thallium tin trichloride (TlSnCl3) in Pnma was studied in PBE, where its unit cell volume equals 694.2 Å³ and its number of atoms in the cell equals 20.

gallium monoxide (GaO) in Immm was studied in PET-OMat-S+D3(BJ) (machine-learned potential), where its unit cell volume (Z = 4) equals 109.7 Å³.

Within r2SCAN, Ba2CuAl7 in P-4m2 is found to have a cell volume (10 atoms) of 229.7 Å³ and a volume per atom of 22.97 Å³.

Pb2Ge2Se2STe3 in Cm was studied in LDA, where its cell volume V equals 516.8 Å³ and its number of atoms in the cell equals 20.

Within rigid-ion Morse (force field), Ca2TiSiO6 in P4/mmm is found to have a unit-cell volume of 105.0 Å³ and a number of atoms in the cell of 10.

Within PBEsol, Ag2Au in P-3m1 is found to have a unit cell volume of 50.18 Å³ and a number of atoms in the cell of 3.

Pb2TiZrO6 in Amm2 was studied in PBEsol, where its unit cell volume equals 268.5 Å³ and its number of formula units Z equals 2.

Li7V2O2Cl9 in C2/m was studied in r2SCAN+U+rVV10, where its unit cell volume equals 661.6 Å³ and its number of atoms in the cell equals 40.